* HoHg(110)/CuAlS2(110) interface: r²SCAN+rVV10 (remark: this method failed a lab check: work of separation) ideal work of separation (W_sep) 1.77 J m-2